Computed values

1. lead zirconate (PbZrO$_{3}$) in Amm2: DFT (LDA) unit cell volume 141.5 Å³, number of formula units Z 2
2. rubidium silver gold bromide Rb$_{2}$AgAuBr$_{6}$ in C2/m: r2SCAN+rVV10 cell volume 610.6 Å³, number of atoms in the cell 20
3. osmium vanadium oxide OsV$_{2}$O$_{6}$ in P4$_{2}$/mnm: r2SCAN+U volume of the conventional unit cell (18 atoms) 185.9 Å³
4. 3C-gallium phosphide: GFN1-xTB (tight binding) cell volume (8 atoms) 180.3 Å³, volume per atom 22.54 Å³